Q: What does r2SCAN+rVV10 give for TiN (remark: the same as its TO mode, since it is a metal in this method)?
A: The longitudinal optical phonon frequency at the Γ point is 531 1/cm.

Q: What does PBEsol+U, on the crystal relaxed again in that give for Mn3O4 [I41/amd] (remark: the highest of several in any direction)?
A: The longitudinal optical phonon frequency at the Γ point is 676 1/cm.

Q: What does PBEsol give for rutile SnO2 [P42/mnm] (remark: the highest of several in any direction)?
A: The longitudinal optical phonon frequency at the Γ point is 710 1/cm.

Task: estimate the vdW-DF-cx result for rock-salt EuSe (remark: the same as its TO mode, since it is a metal in this method).
Answer: longitudinal optical phonon frequency at the Γ point 150 1/cm
Measurements on EuSe (Fm-3m) find a zone-centre LO phonon of 176 cm⁻¹ (cubic, 4.2 K, Raman scattering).